Computed values

According to vdW-DF2, CuIrS$_2$ (copper iridium sulfide) (P2$_1$/m) has a mean electron effective mass of 0.38 electron masses.
According to r2SCAN+D3(BJ), C$_5$H$_8$NO$_3$PS (P2$_1$/c) (pressure: 3 GPa) (remark: doubtful) has a mean electron effective mass of 6.16 electron masses.
At the r2SCAN+U level, K2MnF5 (C2/c) shows a mean electron effective mass of 12.00 electron masses.
According to DFT-r2SCAN, Ba$_2$TiO$_3$(TeO$_3$) (R3) has a mean electron effective mass of 1.90 electron masses.
At the r2SCAN+U level, K$_3$Na$_3$NiF$_8$ (potassium sodium nickel fluoride) (R$\bar{3}$m) shows a mean electron effective mass of 5.40 electron masses.
At the r2SCAN+rVV10 level, K$_2$GaAlTe$_4$ (potassium gallium aluminum telluride) (I$\bar{4}$) shows a mean electron effective mass of 1.70 electron masses.
According to DFT (LDA), Ga$_2$Al$_2$PSb$_3$ (Fmm2) has a mean electron effective mass of 0.13 electron masses.
According to r2SCAN+rVV10, BaHgBr$_4$ (barium mercury bromide) (I4$_1$/a) has a mean electron effective mass of 0.46 electron masses.